[r²SCAN+U] NaMnWBr6 (P312): cell volume (9 atoms) = 262.3 Å³, volume per atom = 29.15 Å³
[B3LYP] PtHg (P4/mmm): unit cell volume = 37.44 Å³, number of atoms in the cell = 2
[optB86b-vdW] LiHCl2 (Pnnm): cell volume = 130.6 Å³, number of atoms in the cell = 8, volume per atom = 16.32 Å³
[optB86b-vdW] Ca2Al3 (Fdd2): cell volume (Z = 8) = 961.7 Å³
[WC] Sc3RuPt2 (P4/mmm): unit cell volume (Z = 1) = 100.8 Å³
[HSE06] CsVF3 (Pm-3m): cell volume V = 78.98 Å³, number of atoms in the cell = 5
[r2SCAN] L10 TiGa (P4/mmm): cell volume (Z = 1) = 30.88 Å³, volume per atom = 15.44 Å³
[r2SCAN] CsIr8Zn2Al4As2 (P4/mmm): volume of the unit cell = 283.4 Å³, number of formula units Z = 1